DFT results

formula	space group	system	theory	remark	result	measured
Ag₃MnF₇	Cm, #8	-	r2SCAN+U	-	energy above hull 55 meV/atom; density 5.58 g/cm³	-
La₃Ir₂Si₂	Cmcm, #63	-	r²SCAN	-	permittivity at 633 nm (ε1) 3.9; permittivity at 633 nm (ε2) 16	-
Ba₃O₂Cl	P3̄m1, #164	(101̄1)-oriented surface	r²SCAN	-	work function 2.6 eV	-
Ba₄Hf₃TiO₁₂	Amm2, #38	(1 0 0)-oriented surface, terminated by HfO₂ over BaO, HfO₂, BaO and HfO₂, from the bulk band edges	r²SCAN	-	surface electron affinity 2.5 eV	-
Bi4In2S9	P-3c1	interstitial H	r2SCAN+rVV10 with HSE06 band edges	-	transition level above valence band (+1/-1) 1.03 eV; transition level below conduction band (+1/-1) 0.23 eV	-
ZrPtZn₂	Cmcm, #63	-	r²SCAN	-	absorption of a small sphere in water (400 to 700 nm) 16 μm²/μm³; absorption of a small sphere in water (700 to 1350 nm) 5.6 μm²/μm³	-
Gd₃CI₃	P2₁/m, #11	-	r2SCAN+rVV10	-	shear modulus 26.1 GPa; Young's modulus 63.0 GPa; Poisson ratio 0.21; density 7.16 g/cm³; hydrostatic bulk modulus 35.2 GPa; universal anisotropy index 0.25	-
titanite-type CaAlSiO₄F	-	-	HSE	-	calculated least direct gap 7.27 eV	-
C₁₃H₉F₂NO	P1̄, #2	-	r2SCAN with spin–orbit coupling	-	valence spin splitting 0.00 meV; valence spin splitting coefficient α 0.00 eV Å; conduction spin splitting 0.00 meV; conduction spin splitting coefficient α 0.00 eV Å	-
ZrSi2	Cmcm	-	r²SCAN	-	plasma energy 3.7 eV; root mean square Fermi speed 0.66 ×10⁶ m/s; states of both spins at Fermi level 0.21 per eV per atom; electron phonon coupling lambda 0.23; transport electron phonon coupling 0.22; phonon energy below which half of the transport coupling lies 31 meV	-
Y₂CuInSe₄	Cmcm, #63	-	r2SCAN+rVV10 shifted to the HSE06 gap	-	refractive index at 589 nm (along a) 3.30; refractive index at 589 nm (along b) 3.10; refractive index at 589 nm (along c) 3.21	-
Ce₂O₂Se	P3̄m1, #164	at the lattice parameters of Yb₂O₂Se	GGA-PBEsol	-	lowest optical phonon at the zone centre (negative if imaginary) 122.9 cm⁻¹	-
Ce2OBr3	C2/m	-	r2SCAN+rVV10	-	magnetic moment 0.2 μB per atom	-
YMg₃Pd	P2₁/m, #11	-	r²SCAN	-	nearest neighbours (Mg–Pd) 2.76 Å; nearest neighbours (Y–Pd) 2.87 Å	-
non-crystalline Ge₂₂Sb₁₃S₄₄Se₂₁	-	-	r2SCAN with HSE06's shift	a learned potential made the glass	refractive index at 1550 nm 2.390	-
Ca3(PO4)2	R-3m	N on O's site, site 18h at 0.16 0.84 0.57	r2SCAN with HSE06 band edges	further charges may be stable	emission width at 300 K (electron capture at charge 0) 0.87 eV	-
Si₃O₄	P1̄, #2	-	r²SCAN	-	magnetic moment 0.0 μB per atom	-
Bi₂MnPd₃O₈	P1̄, #2	-	r2SCAN+U	-	electrons per atom (filled shells, Pd 4d) 8.5; band centre from the Fermi level (filled shells, Pd 4d) -3.11 eV; electrons per atom (filled shells, O 2p) 4.9; band centre from the Fermi level (filled shells, O 2p) -4.34 eV	-
GeSb4Se4	P-3m1	-	r2SCAN+rVV10	-	elastic constant (C11) 95.9 GPa; elastic constant (C12) 26.4 GPa; elastic constant (C13) 24.8 GPa; elastic constant (C33) 30.1 GPa; elastic constant (C44) 24.2 GPa; elastic constant (C14) 13.1 GPa	-
Ti2ZnAl3	Cmmm	-	r²SCAN	-	nearest neighbours (Al–Al) 2.72 Å; nearest neighbours (Ti–Al) 2.73 Å; nearest neighbours (Ti–Zn) 2.77 Å	-
Hf2FeCo3	R-3m	-	r²SCAN	-	electrons per atom (filled shells, Hf 5d) 3.2; band centre from the Fermi level (filled shells, Hf 5d) -2.76 eV; electrons per atom (filled shells, Fe 3d) 6.7; band centre from the Fermi level (filled shells, Fe 3d) -3.02 eV; electrons per atom (filled shells, Co 3d) 7.8; band centre from the Fermi level (filled shells, Co 3d) -2.60 eV	-
GaTaO4	F-43m	-	WC	-	lowest optical phonon at the zone centre (negative if imaginary) -37.44 cm⁻¹	-
MgFeW₂N₄	P2₁/m, #11	-	r²SCAN	-	site moments (Fe) 3.34 μB	-
Al3Se3S	R-3m	-	r²SCAN	-	elastic constant C33 128.4 GPa; elastic constant C44 17.26 GPa; Poisson's ratio (Hill average) 0.357; longitudinal speed of sound in a polycrystal 5.111 km/s; transverse speed of sound in a polycrystal 2.411 km/s; elastic Debye temperature 294.6 K	-
YFe₄P₁₂	Im3̄, #204	neutral phosphorus monovacancy, in the phosphorus-rich limit	r²SCAN	-	unrelaxed formation energy 3.19 eV; change of net moment 0.0 μB	-
Pt3SSe2Te3	P3m1	+2% uniaxial strain along [1-100]	rVV10	-	lowest optical phonon at the zone centre (negative if imaginary) 26.72 cm⁻¹	-
BaAg₂Zn	R3̄m, #166	-	N12	-	volume 26 Å³ per atom	-
Na₅P₃O₁₀	C2/c, #15	-	r²SCAN	-	electronic permittivity 2.23; ionic permittivity 5.12; refractive index 1.49; birefringence 0.032; reflectance below the gap 0.039; electronic polarisability 16.1 Å³ per formula unit	Na5P3O10 (β): refractive index = 1.502 (at 589 nm, greatest principal value)
Zr2RuRh	P4/mmm	-	r²SCAN	-	shear modulus 48.5 GPa; Young's modulus 134 GPa; Poisson ratio 0.38; density 9.18 g/cm³; hydrostatic bulk modulus 182 GPa; universal anisotropy index 0.46	-
Ba₆PdAg₅	Cmmm, #65	-	r²SCAN	-	field gradient Vzz (Pd) -0.33 ×10²¹ V/m²; field gradient's asymmetry (Pd) 0.37; quadrupole coupling size (Pd) 5.32 MHz; highest NQR line (Pd) 1.56 MHz	-
CoNb₂O₆	P4₂/mnm, #136	-	PBEsol+DMFT	-	largest lasting moment of a d shell in the paramagnet 2.847 μB; largest instantaneous moment of a d shell 2.881 μB	-
Ge₂ON₂	Cmc2₁, #36	antimony at the germanium position	HSE	further charges may be stable	transition level above valence band (+1/-1) 3.34 eV; transition level below conduction band (+1/-1) 1.09 eV	-